Calculations on CaAs2O6 (P6_3/mcm) with DFT-r2SCAN yield a net magnetization of 0.00 μB/atom.
Calculations on C4H14N2O11S2U (C2/c) with r²SCAN+rVV10 yield a mean atoms-in-molecules (AIM) charge on N of -1.12 e, a mean atoms-in-molecules (AIM) charge on H of 0.30 e, a mean atoms-in-molecules (AIM) charge on U of 3.14 e, a mean atoms-in-molecules (AIM) charge on C of 0.28 e, a mean atoms-in-molecules (AIM) charge on O of -1.31 e and a mean atoms-in-molecules (AIM) charge on S of 4.08 e.
With DFT-r2SCAN, we obtain for Hf6CoZn5 (Immm) a Fermi-level DOS including spin-orbit effects of 0.49 per eV per atom and an E_coh (SOC) of 4.26 eV per atom.
Calculations on cadmium thioaluminate (I-4) (using the CdAl2Se4 cell parameters) with DFT-PBEsol yield a lowest Γ-point phonon frequency excluding acoustic modes (imaginary reported as negative) of 85.20 cm-1, a mean clamped-ion dielectric constant of 4.948, a long-wavelength refractive index n_∞ averaged over polarisation directions of 2.224 and a double refraction (n_e − n_o) of -0.021.
With r²SCAN with HSE06 band edges, we obtain for Na on Mg's site in MgO (Fm-3m) (remark: further charges may be stable) a zero-phonon line for electron capture in charge state 0 of 5.37 eV, a lattice reorganization energy λ (e⁻ capture, initial q = 0) of 1.11 eV, an average vibrational quantum for electron capture by a centre of charge 0 of 68 meV, a Huang–Rhys factor S (lower bound, electron capture, q = 0) of 16.3, a configuration-coordinate crossing-point barrier for electron capture by the 0 charge state of 4.10 eV and a luminescence peak if a centre of charge 0 captures an electron radiatively of 4.26 eV.
Calculations on RbNaLi6Si2O8 (C2/m) with DFT-HSE06 yield a computed bandgap of 6.63 eV.
Calculations on Sc4GeTe3 (Pm-3m) (Immm configuration, 50% heteroatomic pairs) with DFT-PBEsol yield an electronic DOS in a window of about ±0.4 eV centered on the Fermi energy of 0.474 states/eV per atom and an energy per atom referenced to the Cmmm atomic arrangement of 61.31 meV atom⁻¹.
With DFT-r2SCAN, we obtain for Ba2Co2P2N (C2/m) an ω_p of 1.88 eV, an rms Fermi velocity ⟨v_F²⟩^(1/2) of 3.81 ×10⁵ m/s, a ρ_0λ product of 54.6 ×10⁻¹⁶ Ω m², a minimum unscreened plasma frequency of 0.82 eV, a Drude plasma energy (maximum over directions) of 2.74 eV and a resistivity–mean free path product along the best axis of 25.2 ×10⁻¹⁶ Ω m².
Calculations on Ba2AgAu6Bi (C2/m) with DFT-r2SCAN yield a mean atoms-in-molecules (AIM) charge on Ba of 1.42 e, a mean atoms-in-molecules (AIM) charge on Ag of 0.02 e, a mean atoms-in-molecules (AIM) charge on Au of -0.48 e and a mean atoms-in-molecules (AIM) charge on Bi of 0.04 e.
Calculations on cadmium telluride with r²SCAN+D3 yield an optical permittivity ε_opt of 7.49. In experiments on it, the electronic permittivity is 7.21 (sphalerite).
Calculations on Ba3In2O6 (I4/mmm) (-2% (110) biaxial strain) with DFT-r2SCAN yield a lowest Γ-point phonon frequency excluding acoustic modes (imaginary reported as negative) of 58.67 cm-1, a mean clamped-ion dielectric constant of 4.271 and a long-wavelength refractive index n_∞ averaged over polarisation directions of 2.067.
With DFT-r2SCAN, we obtain for CaAl2Ge2O8 (P-3) a ΔH_f of -2.66 eV per atom.